According to r²SCAN, HfTa<sub>2</sub>Co<sub>4</sub>Ge<sub>2</sub>Si<sub>2</sub> in Immm has a volume of the conventional unit cell of 295.7 Å³ and a number of formula units Z of 2. According to vdW-DF-C09, Ta<sub>2</sub>GaGe in P6<sub>3</sub>/mmc has a conventional cell volume of 142.8 Å³, a number of atoms in the cell of 8 and a volume per atom of 17.85 Å³. At the r²SCAN level, TaNb<sub>2</sub>N<sub>5</sub> in Cmcm shows a unit-cell volume (Z = 4) of 410.6 Å³. At the PBE+D3(BJ) level, TbLaTe<sub>6</sub> in Amm2 (remark: not the ground state) shows a volume of the unit cell (16 atoms) of 482.2 Å³ and a volume per atom of 30.14 Å³. At the r²SCAN level, LiAsTe2 in Cc shows a volume of the unit cell of 446.1 Å³, a number of formula units Z of 4 and a volume per atom of 27.88 Å³. At the r2SCAN+rVV10 level, La<sub>2</sub>SeCl<sub>2</sub>F<sub>2</sub> in R-3m shows a cell volume V (hexagonal axes, 21 atoms) of 472.7 Å³. At the r²SCAN level, monoclinic SnHfBaTe5 in C2/m shows a unit cell volume (32 atoms) of 1229 Å³. According to TM, Ti<sub>4</sub>O in Pm-3m has a cell volume V of 71.46 Å³ and a number of atoms in the cell of 5. According to HSE06, BaMnZnF6 in P312 has a volume of the unit cell (9 atoms) of 146.5 Å³. According to HSE06, TiNb<sub>5</sub>N<sub>6</sub> in P-62m has a cell volume (Z = 1) of 123.1 Å³. At the r²SCAN level, AuSnSb in P3m1 shows a cell volume V (Z = 1) of 74.72 Å³. At the HSE06+D3(BJ) level, AsSe2S3F in P1 (remark: doubtful: it relaxed to a cell whose proportions differ from the given one's by over 8%) shows a volume of the conventional unit cell (7 atoms) of 165.0 Å³ and a volume per atom of 23.58 Å³.